DFT results

| formula | space group | method | result |
|---|---|---|---|
| orthorhombic MgCuZn4 | Pmma | r²SCAN | ratio of absorption cross-section to particle volume for a small sphere suspended in water at wavelengths of 400 to 700 nm 8.8 μm²/μm³; ratio of absorption cross-section to particle volume for a small sphere suspended in water at wavelengths of 700 to 1350 nm 3.0 μm²/μm³ |
| monoclinic Sc6CP2Se3 | C2/m | r²SCAN | ε2^inter(0.5 eV) 8.0; ε2^inter(0.75 eV) 4.8; ε2^inter(1 eV) 3.0; ε2^inter(1.25 eV) 2.0; ε2^inter(1.5 eV) 2.2; ε2^inter(2 eV) 4.6 |
| LaSc2Pd4Al | R-3m | r²SCAN | electric field gradient (EFG) Vzz at lanthanum nuclei -1.16 ×10²¹ V/m²; asymmetry parameter η of the La EFG tensor 0.00; La quadrupolar coupling constant CQ (absolute value) 5.79 MHz; frequency of the uppermost La NQR line 1.24 MHz; electric field gradient (EFG) Vzz at scandium nuclei 4.07 ×10²¹ V/m²; asymmetry parameter η of the Sc EFG tensor 0.00 |
| monoclinic Au2PdCuIn2 | C2 | PBEsol | DOS within ~0.2 eV of EF 0.424 states/eV per atom; direction-averaged ωp 6.280 eV; direction-averaged ρλ 10.47 10⁻¹⁶ Ω m² |
| monoclinic Mn4O(PO4)2 | P21/c | r2SCAN+U | G-modulus 37 GPa; Young's modulus E 100 GPa |
| Nb3Ru | P4/mmm | r²SCAN | volume 16.7 Å3/atom |
| Fm-3m HfO2(111) on P42/mnm TiO2(100) | - | r2SCAN+rVV10 with HSE06 band edges | VBO (HfO2 relative to TiO2) -0.22 eV; CBO (HfO2 relative to TiO2) 1.84 eV |
| trigonal LaInMo2O8 | P-3m1 | r2SCAN+U shifted to the HSE06 gap | static refractive index n(0) 1.92; ion-clamped dielectric constant 3.69; 589 nm refractive index 1.98; optical birefringence (λ → ∞) 0.031; birefringence at 589 nm 0.023; Vd 21 |